With PET-MAD-S 1.6+D3(BJ) (machine-learned potential), we obtain for In2Ga4Te5Se (Cm) ((010) biaxial strain, ε = +3%) a strain energy of 7.733 meV per atom and an avg. in-plane stress (+ = tension) of 1.226 GPa.
With PET-OMat-S (machine-learned potential), we obtain for BaCa4Te3Se2 (Cm) ((010) biaxial strain, ε = +2.4%) a strain energy of 7.982 meV per atom and an avg. in-plane stress (+ = tension) of 1.605 GPa.
Calculations on Sr2RhCoSi2 (P-4m2) ((001) biaxial strain, ε = +1.2%) with PBEsol (remark: doubtful) yield a strain energy of 2.592 meV per atom.
Calculations on Ge4STe3 (R3m) ((0001) biaxial strain, ε = +1%) with PBEsol yield a strain energy of 0.943 meV per atom and an avg. in-plane stress (+ = tension) of 0.676 GPa.
With r2SCAN, we obtain for Hg5Se4Te (R3m) (+3% biaxial strain in the (0001) plane, other dimensions held) a strain energy of 17.21 meV per atom and an avg. in-plane stress (+ = tension) of 2.814 GPa.
With MS-PBEl, we obtain for Ag2Al2S3Te (C2) (uniaxial strain ∥ [001]: +0.8%) a strain energy of 0.241 meV per atom and a uniaxial stress σ (positive in tension) of 0.282 GPa.
With Stillinger-Weber (force field), we obtain for Zn2SSe (P3m1) ([0001] axis strained by +2.25%, remaining dimensions unchanged) a strain energy of 5.054 meV per atom and a uniaxial stress σ (positive in tension) of 3.300 GPa.
Calculations on CuSnO2 (C2/m) ((010) biaxial strain, ε = -4.5%) with MACE-MPA-0+D3(BJ) (machine-learned potential) yield a strain energy of 19.48 meV per atom and an avg. in-plane stress (+ = tension) of -4.325 GPa.
With Tersoff (force field), we obtain for Ge2Si (I41/amd) ((110) in-plane biaxial strain of +2%, no out-of-plane cell relaxation) a strain energy of 10.05 meV per atom and an avg. in-plane stress (+ = tension) of 3.554 GPa.
Calculations on tetragonal scheelite BiVO4 ([001] axis strained by +2%, remaining dimensions unchanged) with r2SCAN+D3(BJ) yield a strain energy of 2.864 meV per atom and a uniaxial stress σ (positive in tension) of 3.547 GPa.
With PBEsol, we obtain for NbCo4Pt (F-43m) ((001) biaxial strain, ε = -1.5%) a strain energy of 6.824 meV per atom and an avg. in-plane stress (+ = tension) of -6.247 GPa.
With MACE-MPA-0 (machine-learned potential), we obtain for V6Mo (R-3) ((0001) biaxial strain, ε = -3%) a strain energy of 15.61 meV per atom and an avg. in-plane stress (+ = tension) of -6.810 GPa.